DFT results

[DFT (r2SCAN)] hexagonal DyZnAl (P6_3/mmc): average Bader charge of Dy = 1.42 e, average Bader charge of Zn = -1.45 e, average Bader charge of Al = 0.03 e
[DFT (r2SCAN)] La2Cu4Zn3Al (P-4m2): V/N = 18 Å³/atom
[r²SCAN+rVV10] tetragonal CsHgBr2 (I-42m): energy separation between the two highest valence bands = 1.19 eV
[DFT (r2SCAN)] Ti2NiRu (P4/mmm): first-neighbor distance r(Ti–Ni) = 2.63 Å, first-neighbor distance r(Ti–Ru) = 2.63 Å
[DFT (PBEsol)] hexagonal Sc6RuSe2 (P-62m), at p = 6 GPa: electronic density of states near the Fermi level (within about 0.2 eV) = 0.920 states/eV per atom
[r²SCAN+U] tetragonal CaNdCoO4 (I4mm): V/N = 12 Å³/atom
[r²SCAN+rVV10] CdSnxGe1−xAs2 (x = 0.25) (I-42d), disordered solid solution: formation energy = -0.1 eV atom⁻¹
[hybrid DFT (HSE06)] CrVO4-type InPO4: computed band-gap energy = 4.5 eV [experimental value: band gap 4.5 eV (orthorhombic)]